When InMg$_{9}$Sn$_{2}$ in P4/mmm, #123 is calculated with r2SCAN, the first-neighbor distance r(Mg–In) is 3.14 Å, the minimum Mg–Mg interatomic distance is 3.14 Å and the first-neighbor distance r(Mg–Sn) is 3.15 Å. We ran r2SCAN on Ca$_{2}$LiRh$_{3}$ in R$\bar{3}$m, #166 and found that its minimum Rh–Rh interatomic distance is 2.66 Å, its first-neighbor distance r(Li–Rh) is 2.67 Å and its first-neighbor distance r(Ca–Rh) is 3.09 Å. When La3Zn4Sn4 in C2/m is calculated with r2SCAN, the first-neighbor distance r(Zn–Sn) is 2.63 Å and the first-neighbor distance r(La–Zn) is 3.11 Å. When Au$_{3}$PdSr$_{2}$ in Pmm2, #25 is calculated with r2SCAN, the first-neighbor distance r(Pd–Au) is 2.66 Å, the minimum Au–Au interatomic distance is 2.73 Å, the first-neighbor distance r(Sr–Au) is 3.28 Å and the first-neighbor distance r(Sr–Pd) is 3.29 Å. When Cu$_{4}$Ge$_{4}$YZr$_{2}$ in Immm, #71 is calculated with r2SCAN, the first-neighbor distance r(Cu–Ge) is 2.43 Å, the first-neighbor distance r(Y–Ge) is 2.88 Å and the first-neighbor distance r(Zr–Ge) is 2.89 Å. We ran r2SCAN+rVV10 on Ba$_{2}$Sb$_{2}$Sr in P4/mbm, #127 and found that its first-neighbor distance r(Sr–Sb) is 3.43 Å and its minimum Ba–Ba interatomic distance is 3.45 Å. We ran r2SCAN on YZnZr in P4/nmm, #129 and found that its first-neighbor distance r(Zr–Zn) is 2.83 Å and its first-neighbor distance r(Y–Zn) is 2.89 Å. We ran r2SCAN+rVV10 on AlBa$_{3}$BrS$_{4}$ in Pnma, #62 and found that its first-neighbor distance r(Al–S) is 2.21 Å, its first-neighbor distance r(Ba–S) is 3.03 Å and its first-neighbor distance r(Ba–Br) is 3.27 Å. We ran r2SCAN+rVV10 on C16H14Cl2N2 in P-1 and found that its first-neighbor distance r(C–H) is 1.08 Å, its minimum C–C interatomic distance is 1.38 Å, its first-neighbor distance r(C–N) is 1.42 Å and its first-neighbor distance r(C–Cl) is 1.74 Å. When AlPd$_{4}$Y$_{5}$ in P4/mmm, #123 is calculated with r2SCAN, the first-neighbor distance r(Y–Pd) is 3.01 Å and the first-neighbor distance r(Y–Al) is 3.14 Å. We ran r2SCAN+rVV10 on NpO$_{7}$Rb$_{12}$ in R$\bar{3}$, #148 and found that its first-neighbor distance r(Np–O) is 2.09 Å and its first-neighbor distance r(Rb–O) is 2.70 Å. When Fe$_{3}$H$_{8}$O$_{8}$P$_{2}$ in P$\bar{1}$, #2 is calculated with r2SCAN+rVV10, the minimum H–H interatomic distance is 0.76 Å, the first-neighbor distance r(P–O) is 1.54 Å and the first-neighbor distance r(Fe–O) is 1.90 Å.